Computed values

r2SCAN run on cubic Sc2RuCu (Fm-3m) finished: absorption cross section per particle volume (C_abs/V) for a small sphere immersed in water, 400 to 700 nm = 19 μm²/μm³, absorption cross section per particle volume (C_abs/V) for a small sphere immersed in water, 700 to 1350 nm = 5.2 μm²/μm³
r2SCAN run on MgCu4P3 (P4/mmm) finished: absorption cross section per particle volume (C_abs/V) for a small sphere immersed in water, 400 to 700 nm = 8.9 μm²/μm³, absorption cross section per particle volume (C_abs/V) for a small sphere immersed in water, 700 to 1350 nm = 10 μm²/μm³